Calculated properties

crystal; symmetry; method; result
tetragonal In2TeS2; I41md; r2SCAN+rVV10; "lowest optical phonon frequency ω_opt(Γ) 30 cm-1; frequency of the highest optical mode at the Γ point (LO–TO splitting included) 349 cm-1; mean wavenumber of the polar vibrational modes 87 cm-1"
cubic K4GeSe4; P-43n; r2SCAN+rVV10; "lowest optical phonon frequency ω_opt(Γ) 30 cm-1; frequency of the highest optical mode at the Γ point (LO–TO splitting included) 292 cm-1; 1/ε∞ − 1/ε_0 0.1191"